formula, space group, system, method, remark, result
"In₀.₁₂₅Ga₀.₈₇₅N/Al₀.₅Ga₀.₅N interface, pseudomorphic on GaN(0001)", -, -, HSE06 + spin-orbit coupling, -, electron barrier from the first layer into the second 0.907 eV; calculated first layer's gap 2.746 eV; calculated second layer's gap 4.121 eV
tetragonal Zn₂SeS, P4̄m2, -, r2SCANh, -, magnetic moment 0.00 μB/atom
tetragonal Li₂NaBN₂, I4/mmm, -, r2SCAN, -, density 2.029 g/cm³; mean distance to the nearest neighbour 1.788 Å; lattice constant a 3.612 Å; lattice constant c 9.497 Å; mean distance from the Na site to its 22 nearest neighbours 2.908 Å
triclinic Sr₂CuSe₃O₉, P1̄, -, r2SCAN, without LO-TO splitting, highest zone-center phonon 829 cm-1
hexagonal SnHf₄C₂S, P6̄m2, -, r2SCAN, -, elastic constant (C11) 289 GPa; elastic constant (C12) 77.6 GPa; elastic constant (C13) 103 GPa; elastic constant (C33) 301 GPa; elastic constant (C44) 120 GPa
rhombohedral CdThNAs, R3̄m, "ε_[112̄0] = -1.5%, uniaxial", r2SCAN, -, lowest optical phonon at the zone centre (negative if imaginary) 61.40 cm⁻¹
triclinic ZrCu₂Rb₂S₄, P1̄, "Ba substitutional on Rb (Ba_Rb), 1 out of 6", r2SCAN, -, lattice constant a 3.825 Å; lattice constant b 7.314 Å; lattice constant c 7.624 Å; mean distance from the doped site to its 13 nearest neighbours 3.469 Å; change in volume per atom -1.285 %
monoclinic Sn₄In₃Ca₂, C2/m, -, r2SCAN, -, colour CIELAB (L*) 90; colour CIELAB (a*) 1; colour CIELAB (b*) 0.00; colour CIELAB (C*) 1
monoclinic Zn₉Cu₃Zr, C2/m, -, r2SCAN, -, wavelength (dip in reflectance) 430 nm; reflectance (dip in reflectance) 51 %
monoclinic Al₃Zn₂Ag₄, C2/m, -, r2SCAN, -, plasma frequency 6.25 eV; rms Fermi velocity 9.85 ×10⁵ m/s; resistivity times mean free path 13.2 ×10⁻¹⁶ Ω m²; lowest plasma frequency 6.08 eV; highest plasma frequency 6.36 eV; resistivity times mean free path along best axis 12.3 ×10⁻¹⁶ Ω m²
cubic TiFeTe, F4̄3m, -, r2SCAN, signs depend on the cell's orientation, second-harmonic coefficient (d14) -39.7 pm/V
trigonal CdScCsF₆, P312, -, r2SCANh, -, calculated smallest direct gap 6.952 eV
BaInSn, P63/mmc, -, r2SCAN, -, field gradient Vzz (In) 5.88 ×10²¹ V/m²; field gradient's asymmetry (In) 0.00; quadrupole coupling size (In) 110 MHz; highest NQR line (In) 18.3 MHz; field gradient Vzz (Sn) -9.15 ×10²¹ V/m²; field gradient's asymmetry (Sn) 0.00
amorphous Si85B15 oxynitride with 85% N, -, -, r2SCAN+rVV10, a learned potential made the glass, harmonic heat capacity (500 K) 0.988 J/(g K); harmonic heat capacity (600 K) 1.07 J/(g K)
AlCo3, R-3m, -, EAM (force field), -, volume 12.3 Å³/atom
trigonal indium(I) sulfide, P31m, -, r2SCAN+rVV10, -, elastic constant (C11) 57.0 GPa; elastic constant (C12) 13.0 GPa; elastic constant (C13) 21.5 GPa; elastic constant (C33) 49.0 GPa; elastic constant (C44) 15.7 GPa; elastic constant (C15) 13.1 GPa
cubic gadolinium ruthenate, Fd3̄m, -, r2SCAN, -, mean on site force constant (Gd) 195 N/m; mean on site force constant (Ru) 429 N/m; mean on site force constant (O) 193 N/m
rhombohedral Ti₃ZrN₄, R3̄m, -, r2SCAN with the coupling to phonons, -, Sommerfeld coefficient γ in r2SCAN 13.16 mJ/(mol K²)
hexagonal GaRhNb, P6₃/mmc, -, r2SCAN, -, calculated band gap 0.00 eV
tetragonal Ga₄GeSb₂Te, I4̄, -, r2SCAN, -, density 5.42 g/cm³; energy above competing phases 5 meV/atom; cohesive energy 3.06 eV/atom
Ca2LaRuO6, Pc, -, r2SCAN, -, gap slope with pressure -5.8 meV/GPa; calculated gap slope with log volume 0.82 eV; calculated least direct gap slope with log volume 0.87 eV; log moment slope with log volume 0.10; hydrostatic bulk modulus 141 GPa
orthorhombic MgBa₃GeN₄, Pnna, -, r2SCAN, -, distance to the next valence band 0.00 eV
tetragonal Ca₂Sc₂CBi₂, I4/mmm, -, r2SCAN, -, absorption of a small sphere in water (400 to 700 nm) 11 μm²/μm³; absorption of a small sphere in water (700 to 1350 nm) 4.1 μm²/μm³
hexagonal Ta₄AuC₂Bi, P6̄m2, -, r2SCAN, -, volume 15.7 Å³/atom
trigonal Bi₂Ge₂S₅, P3̄m1, -, r2SCAN+rVV10 shifted to the HSE06 gap, -, refractive index at long wavelengths 4.18; electronic permittivity 17.4; refractive index at 589 nm 5.68; birefringence at long wavelengths 0.216; birefringence at 589 nm 0.971; onset of direct absorption at 1 per μm 1.36 eV
orthorhombic HfScLuC₂, Imm2, -, r2SCAN, -, density 8.740 g/cm³; mean distance to the nearest neighbour 2.312 Å; mean distance from Sc to its 4 nearest neighbours 2.361 Å; mean distance from Lu to its 4 nearest neighbours 2.384 Å
cubic SiC₂N₄(110) grown on orthorhombic Ca₂SnO₄(101), -, -, r2SCAN+rVV10 with HSE06 band edges, -, valence offset (film less substrate) -0.32 eV; conduction offset (film less substrate) 0.77 eV
AlZrHfOx glass (Al:Zr:Hf = 63:27:10), -, -, r2SCAN+rVV10, a learned potential made the glass; this method failed its lab check; its conductivities tend to be low, Allen-Feldman thermal conductivity (600 K) 1.38 W/(m K)
orthorhombic Cu₂OF₂, Fddd, -, a test of r2SCAN+U+rVV10's magnetic order (no splitting calculated), not an altermagnet, mean altermagnetic splitting in HSE06 0.000 eV
tetragonal SnAuCu, I4/mmm, -, PBEsol, -, formation energy -0.13 eV/atom
CaB4O7, Pmn21, "Be on B's site, site 4b at 0.25 0.82 0.02, in the growth that favours it most", r2SCAN with HSE06 band edges, further charges may be stable, formation energy with Fermi level at valence band top (charge 0) 1.53 eV; formation energy with Fermi level at valence band top (charge -1) 3.30 eV
tetragonal VHfGe, P4/nmm, "(101)-oriented surface, outermost layer a half layer of Hf, subsurface Hf", r2SCAN, -, work function 3.46 eV